Calculated properties

[r²SCAN] CuCoLaSi2 (space group I-4m2): site moments (Co) = 1.55 μB, site moments (Cu) = 0.07 μB
[HSE06] V3Nb3Li4Sb2O16 (space group Cm): calculated least direct gap = 1.80 eV
[r2SCAN+rVV10] MnTeSe4 (space group C2/m), at 300 K: frequency below which heat is carried (50%) = 46 cm-1, frequency below which heat is carried (90%) = 105 cm-1
[r2SCAN+U] Ga2CoO4 (space group P4_122): electron effective mass = 0.29 electron masses
[r²SCAN] ZnIrSc2 (space group P4/mmm): permittivity at 633 nm (ε1) = -3.5, permittivity at 633 nm (ε2) = 16
[r²SCAN] ordered In0.5Ga0.5N (space group I-42d), neutral vacant nitrogen site (Va_N), N-rich chemical potentials: unrelaxed formation energy = 1.83 eV
[PET-OMAD-S (machine-learned potential)] B2SbAs (space group Cm), ε_[100] = +3%, uniaxial: energy relative to the unstrained cell = 9.000 meV/atom, uniaxial stress, positive in tension = 6.043 GPa
[r²SCAN] TmDy2CeN4 (space group P2/m) (remark: 4f levels left out): calculated band gap = 0.00 eV
[r²SCAN] HgB4O7 (space group Cmcm): lowest optical phonon at the zone centre (negative if imaginary) = 79.72 cm⁻¹
[r²SCAN] Ga2AgAu2La (space group P-3m1): calculated band gap = 0.00 eV
[r2SCAN+rVV10] (10-10) Rh6MnMo surface (space group P-6m2): surface energy = 2.81 J/m²
[r2SCAN+rVV10, at 300 K with vibrations] RbGeH (space group P2_1/m): volume at 300 K with vibrations by r2SCAN = 25.42 Å³ per atom
[r2SCAN+rVV10] PuCsSe2 (space group R-3m): magnetisation = 0.43 T
[r2SCAN+SOC] Sn2UK2S6 (space group C2/m): valence spin splitting = 0.00 meV, valence spin splitting coefficient α = 0.00 eV Å, conduction spin splitting = 0.00 meV, conduction spin splitting coefficient α = 0.00 eV Å
[HSE06] HfTiAsSb (space group P3m1), P3m1 order with 25% unlike pairs: calculated band gap = 0.00 eV
[r²SCAN] HfZr4N (space group P63/mmc), (10-15) surface: work function = 3.86 eV
[r²SCAN] (100) FeWB surface (space group Pnma), B-terminated, with Fe beneath: moment within spheres of topmost atoms (Fe) = 2.68 μB
[r²SCAN] CuPdRhFe (space group F-43m): calculated band gap = 0.00 eV
[r2SCAN+rVV10] Sc2CF2 (space group R-3m): bulk modulus = 64 GPa
[r2SCAN+rVV10] KEuZnTe3 (space group Cmcm): nearest neighbours (Zn–Te) = 2.64 Å, nearest neighbours (Eu–Te) = 3.15 Å, nearest neighbours (K–Te) = 3.51 Å
[WC] Zr4SiN5 (space group R-3m) (remark: doubtful: it includes the strain energy of another functional's geometry): formation energy = -1.69 eV per atom
[r²SCAN] Mo2AgTl3O8 (space group P-3m1): nearest neighbours (Mo–O) = 1.77 Å, nearest neighbours (Ag–O) = 2.49 Å, nearest neighbours (Tl–O) = 2.51 Å
[r2SCAN+U+rVV10] CrSO4·5H2O (space group P-1): shear modulus = 14.4 GPa, Young's modulus = 38.1 GPa, Poisson ratio = 0.32, density = 2.19 g/cm³, hydrostatic bulk modulus = 31.9 GPa, universal anisotropy index = 0.99
[r²SCAN] Mg2Rh3P (space group R-3m): plasma frequency = 3.93 eV, rms Fermi velocity = 4.13 ×10⁵ m/s, resistivity times mean free path = 14.5 ×10⁻¹⁶ Ω m², lowest plasma frequency = 3.01 eV, highest plasma frequency = 5.30 eV, resistivity times mean free path along best axis = 8.47 ×10⁻¹⁶ Ω m²
[r2SCAN shifted to the HSE06 gap] Rh4InLiO8 (space group F-43m): refractive index at long wavelengths = 2.48, electronic permittivity = 6.14, refractive index at 589 nm = 2.71, onset of direct absorption at 1 per μm = 2.42 eV, calculated onset above band gap = 0.07 eV, onset of direct absorption at 10 per μm = 2.69 eV
[r2SCAN+rVV10] AuSbTe (space group P2_1/c): bulk modulus = 32 GPa
[r²SCAN] (100) InPd2Ho2 surface (space group P4/mbm), In-terminated, with Pd beneath and, on the other side, Pd-terminated, with Ho beneath: mean surface energy = 1.35 J/m², mean tensile surface stress averaged over directions = 0.7 N/m
[r2SCAN+rVV10] ZnO-SiO2 glass (molar ratio 80:20) (remark: a learned potential made the glass; this method failed its lab check; its conductivities tend to be low): Allen-Feldman thermal conductivity at 300 K = 0.696 W/(m K), thermal diffusivity at 300 K = 0.270 mm²/s
[PBEsol] In5Ag3 (space group Pmmm): formation energy = 0.03 eV per atom
[r²SCAN] In3MgCa4 (space group R-3m): reflectance (450 nm) = 62 %, reflectance (550 nm) = 58 %, reflectance (633 nm) = 53 %, reflectance (650 nm) = 55 %
[r2SCAN0] defect chalcopyrite In2CdTe4: calculated band gap = 2.61 eV; vs measured: band gap 1.15 eV (indirect)
[r2SCAN+SOC] OsFeTe4 (space group P2/m): valence spin splitting = 0.00 meV, valence spin splitting coefficient α = 0.00 eV Å, conduction spin splitting = 0.00 meV, conduction spin splitting coefficient α = 0.00 eV Å